Simulation summary

Crystal & Symmetry & Theory & Result \\
\hline
HgCd2Te3 & Pm, No. 6 & PBEsol+D3 & cell volume V 402.5 Å³; number of atoms in the cell 12 \\
Mg2Cu3S4Te & R3m & DFT-LDA & cell volume V (hexagonal axes, 30 atoms) 604.6 Å³ \\
K2S2O7 & P1 & r²SCAN & cell volume V (Z = 1) 178.1 Å³ \\
CdPo & P6_3mc, No. 186 & GGA-PBEsol & cell volume V 149.6 Å³; number of formula units Z 2 \\
Nb2Mo2Cr6CoNi & P2/m & HSEsol & cell volume V (Z = 1) 150.1 Å³ \\
ZnBaOS & P6_3mc, No. 186 & SevenNet-l3i5 (machine-learned potential) & cell volume V (Z = 2) 178.0 Å³ \\
Hg2Mg2Se3Te & P3m1, No. 156 & AM05 & cell volume V 236.2 Å³; number of formula units Z 1 \\
AgRuV2 & I-4m2, No. 119 & r²SCAN & cell volume V 115.6 Å³; number of atoms in the cell 8; volume per atom 14.45 Å³ \\
AlSeCl & P-1 & r2SCAN+D3(BJ) & cell volume V 156.6 Å³; number of formula units Z 2; volume per atom 26.10 Å³ \\
γ′-Co3Ta & - & optPBE-vdW & cell volume V (4 atoms) 48.27 Å³ \\
scheelite SrWO4 & I41/a & r2SCAN+D3(BJ) & cell volume V (24 atoms) 347.4 Å³; volume per atom 14.47 Å³ \\
rhombohedral Sn2K2O3 & R-3m, No. 166 & HSE & cell volume V (hexagonal axes, 21 atoms) 453.6 Å³ \\
Al2Ga2BSb5 & R3m, No. 160 & PET-OMat-S (machine-learned potential) & cell volume V (hexagonal axes) 833.3 Å³; number of atoms in the cell 30; volume per atom 27.78 Å³ \\
TcZrO4 & P-42_1m, No. 113 & r²SCAN & cell volume V 143.6 Å³; number of atoms in the cell 12 \\
Cd2Pt4Si & P4/mmm, No. 123 & r²SCAN & cell volume V 114.3 Å³; number of formula units Z 1 \\
HfWO5 & I4mm & PET-OMAD-S (machine-learned potential) & cell volume V (Z = 2) 268.4 Å³; volume per atom 19.17 Å³ \\